Calculated properties

We ran r2SCAN on a dilute Al solute in tetragonal Mo5Si3 (I4/mcm) (remark: it replaces Si; with a chemical potential of -0.75 eV for the replaced atom) and found that its enthalpy of solution from the pure element is -0.23 eV.

We ran r2SCAN on an isolated Ca impurity in B2 ruthenium monoaluminide (remark: it replaces Al; with a chemical potential of -1.42 eV for the replaced atom) and found that its enthalpy of solution from the pure element is 2.33 eV.

We ran r2SCAN on an isolated Cu impurity in MoRu₇ (P-6m2) (remark: it replaces Ru; with a chemical potential of -0.02 eV for the replaced atom) and found that its enthalpy of solution from the pure element is 0.68 eV.

When an isolated Al impurity in HfB₁₂ (hafnium dodecaboride) (Fm-3m) is calculated with r2SCAN (remark: it replaces Hf; with a chemical potential of -3.21 eV for the replaced atom), the enthalpy of solution from the pure element is 1.08 eV.

We ran r2SCAN on an isolated Al impurity in V₈N (P4₂/mnm) (remark: it replaces V; with a chemical potential of -0.03 eV for the replaced atom) and found that its enthalpy of solution from the pure element is -0.46 eV.

We ran r2SCAN on an isolated Au impurity in δ-tungsten mononitride (remark: it replaces W; with a chemical potential of 0.0 eV for the replaced atom) and found that its enthalpy of solution from the pure element is 1.95 eV.

We ran r2SCAN on an isolated Ti impurity in 211 MAX phase vanadium aluminium carbide (remark: it replaces V; with a chemical potential of -0.86 eV for the replaced atom) and found that its enthalpy of solution from the pure element is -1.24 eV.

We ran r2SCAN on an isolated Rh impurity in B1 scandium monoselenide (remark: it replaces Se; with a chemical potential of -3.57 eV for the replaced atom) and found that its enthalpy of solution from the pure element is -1.98 eV.

We ran r2SCAN on an isolated Cu impurity in SrSn₃ (R-3m) (remark: it replaces Sn; with a chemical potential of 0.0 eV for the replaced atom) and found that its enthalpy of solution from the pure element is 0.65 eV.

When dilute yttrium at the iridium position in IrO₂ (iridium dioxide) (P4₂/mnm) is calculated with r2SCAN (remark: with a chemical potential of -0.65 eV for the replaced atom), the enthalpy of solution from the pure element is -6.43 eV.